Calculated properties

## Ni3Fe6TeO15 [R3c]
r2SCAN+U results
computed electronic band gap: 2.24 eV